First-principles data

Zn₂TeS (space group P4̄m2, No. 115), electrons in the conduction band by r2SCAN+SOC => thermoelectric power (TEP) at 600 K with doping of 1e+18 per cubic centimetre -361 μV/K, thermoelectric power (TEP) at 600 K with doping of 1e+19 per cubic centimetre -178 μV/K, thermoelectric power (TEP) at 600 K with doping of 1e+20 per cubic centimetre -60 μV/K
Rh8Zn5B4 (space group Cmmm), electrons by r2SCAN+SOC (remark: The undoped crystal's own electrons and holes change the coefficient by 10 μV/K or more up to 10²¹ per cm³ at 300 K, up to 10²¹ at 600 K and up to 10²¹ at 900 K, and the second set's often at heavier doping and lower temperature too. Those values, of which some even have their sign reversed, hang on the overlap, and on giving electrons and holes the same relaxation time. r2SCAN can close a real gap) => thermoelectric power (TEP) at 600 K with doping of 1e+18 per cubic centimetre 7 μV/K, thermoelectric power (TEP) at 600 K with doping of 1e+19 per cubic centimetre 7 μV/K, thermoelectric power (TEP) at 600 K with doping of 1e+20 per cubic centimetre 7 μV/K, thermoelectric power (TEP) at 600 K with doping of 1e+21 per cubic centimetre 9 μV/K
Rb₂(OH)Br (space group P2₁/m, No. 11), electrons in the conduction band by r2SCAN+SOC => thermoelectric power (TEP) at 600 K with doping of 1e+18 per cubic centimetre -467 μV/K, thermoelectric power (TEP) at 600 K with doping of 1e+19 per cubic centimetre -272 μV/K, thermoelectric power (TEP) at 600 K with doping of 1e+20 per cubic centimetre -106 μV/K
Hg₂P₂O₇·2H₂O (space group P1̄, No. 2), hole carriers by HSE06+SOC (remark: The holes are so heavy that they may hop rather than move in bands, which the calculation assumes) => thermoelectric power (TEP) at 600 K with doping of 1e+18 per cubic centimetre 770 μV/K, thermoelectric power (TEP) at 600 K with doping of 1e+19 per cubic centimetre 571 μV/K, thermoelectric power (TEP) at 600 K with doping of 1e+20 per cubic centimetre 372 μV/K, thermoelectric power (TEP) at 600 K with doping of 1e+21 per cubic centimetre 167 μV/K
KBa4Sb3O (space group I4/mcm), holes by r2SCAN+SOC (remark: The undoped crystal's own electrons and holes change the coefficient by 10 μV/K or more up to 10¹⁸ per cm³ at 900 K, and the second set's often at heavier doping and lower temperature too. Those values hang on the gap, and on giving electrons and holes the same relaxation time. r2SCAN usually makes a gap too narrow. HSE06 gives these bands a gap of 1.59 eV) => thermoelectric power (TEP) at 600 K with doping of 1e+18 per cubic centimetre 742 μV/K, thermoelectric power (TEP) at 600 K with doping of 1e+19 per cubic centimetre 544 μV/K, thermoelectric power (TEP) at 600 K with doping of 1e+20 per cubic centimetre 344 μV/K, thermoelectric power (TEP) at 600 K with doping of 1e+21 per cubic centimetre 136 μV/K
Rb3ScCl6 (space group Fm-3m), electrons by HSE06+SOC => thermoelectric power (TEP) at 600 K with doping of 1e+18 per cubic centimetre -783 μV/K, thermoelectric power (TEP) at 600 K with doping of 1e+19 per cubic centimetre -585 μV/K, thermoelectric power (TEP) at 600 K with doping of 1e+20 per cubic centimetre -386 μV/K, thermoelectric power (TEP) at 600 K with doping of 1e+21 per cubic centimetre -186 μV/K
Ca₅Al₂P₆ (space group Pbam, No. 55), hole carriers by HSE06+SOC => thermoelectric power (TEP) at 600 K with doping of 1e+18 per cubic centimetre 635 μV/K, thermoelectric power (TEP) at 600 K with doping of 1e+19 per cubic centimetre 436 μV/K, thermoelectric power (TEP) at 600 K with doping of 1e+20 per cubic centimetre 237 μV/K, thermoelectric power (TEP) at 600 K with doping of 1e+21 per cubic centimetre 31 μV/K
AsPO5 (space group C2/c), electrons by r2SCAN+SOC => thermoelectric power (TEP) at 600 K with doping of 1e+18 per cubic centimetre -558 μV/K, thermoelectric power (TEP) at 600 K with doping of 1e+19 per cubic centimetre -361 μV/K, thermoelectric power (TEP) at 600 K with doping of 1e+20 per cubic centimetre -177 μV/K, thermoelectric power (TEP) at 600 K with doping of 1e+21 per cubic centimetre -61 μV/K
ScSe2 (space group C2/m), holes by HSE06+SOC => thermoelectric power (TEP) at 600 K with doping of 1e+18 per cubic centimetre 695 μV/K, thermoelectric power (TEP) at 600 K with doping of 1e+19 per cubic centimetre 497 μV/K, thermoelectric power (TEP) at 600 K with doping of 1e+20 per cubic centimetre 303 μV/K, thermoelectric power (TEP) at 600 K with doping of 1e+21 per cubic centimetre 133 μV/K
indium oxide (space group Pbcn, No. 60), electrons in the conduction band by r2SCAN+SOC => thermoelectric power (TEP) at 600 K with doping of 1e+18 per cubic centimetre -364 μV/K, thermoelectric power (TEP) at 600 K with doping of 1e+19 per cubic centimetre -178 μV/K, thermoelectric power (TEP) at 600 K with doping of 1e+20 per cubic centimetre -55 μV/K
2H-tungsten disulfide (space group P6₃/mmc, No. 194), hole carriers by r2SCAN+SOC (remark: The undoped crystal's own electrons and holes change the coefficient by 10 μV/K or more up to 10¹⁸ per cm³ at 900 K, and the second set's often at heavier doping and lower temperature too. Those values hang on the gap, and on giving electrons and holes the same relaxation time. r2SCAN usually makes a gap too narrow. HSE06 gives these bands a gap of 1.51 eV) => thermoelectric power (TEP) at 600 K with doping of 1e+18 per cubic centimetre 529 μV/K, thermoelectric power (TEP) at 600 K with doping of 1e+19 per cubic centimetre 332 μV/K, thermoelectric power (TEP) at 600 K with doping of 1e+20 per cubic centimetre 155 μV/K, thermoelectric power (TEP) at 600 K with doping of 1e+21 per cubic centimetre 58 μV/K
strontium trisulfide (space group P4̄2₁m, No. 113), electrons in the conduction band by r2SCAN+SOC => thermoelectric power (TEP) at 600 K with doping of 1e+18 per cubic centimetre -664 μV/K, thermoelectric power (TEP) at 600 K with doping of 1e+19 per cubic centimetre -467 μV/K, thermoelectric power (TEP) at 600 K with doping of 1e+20 per cubic centimetre -280 μV/K, thermoelectric power (TEP) at 600 K with doping of 1e+21 per cubic centimetre -131 μV/K
SrSiN₂ (space group P2₁/c, No. 14), hole carriers by HSE06+SOC => thermoelectric power (TEP) at 600 K with doping of 1e+18 per cubic centimetre 679 μV/K, thermoelectric power (TEP) at 600 K with doping of 1e+19 per cubic centimetre 482 μV/K, thermoelectric power (TEP) at 600 K with doping of 1e+20 per cubic centimetre 290 μV/K, thermoelectric power (TEP) at 600 K with doping of 1e+21 per cubic centimetre 131 μV/K
Mg₅Se₄S (space group Immm, No. 71), hole carriers by r2SCAN+SOC => thermoelectric power (TEP) at 600 K with doping of 1e+18 per cubic centimetre 618 μV/K, thermoelectric power (TEP) at 600 K with doping of 1e+19 per cubic centimetre 420 μV/K, thermoelectric power (TEP) at 600 K with doping of 1e+20 per cubic centimetre 230 μV/K, thermoelectric power (TEP) at 600 K with doping of 1e+21 per cubic centimetre 101 μV/K
Hg2CdSeS2 (space group Cmc21), electrons by HSE06+SOC => thermoelectric power (TEP) at 600 K with doping of 1e+18 per cubic centimetre -270 μV/K, thermoelectric power (TEP) at 600 K with doping of 1e+19 per cubic centimetre -112 μV/K
KTbGeS₄ (space group P2₁, No. 4), electrons in the conduction band by r2SCAN+SOC => thermoelectric power (TEP) at 600 K with doping of 1e+18 per cubic centimetre -682 μV/K, thermoelectric power (TEP) at 600 K with doping of 1e+19 per cubic centimetre -484 μV/K, thermoelectric power (TEP) at 600 K with doping of 1e+20 per cubic centimetre -288 μV/K, thermoelectric power (TEP) at 600 K with doping of 1e+21 per cubic centimetre -98 μV/K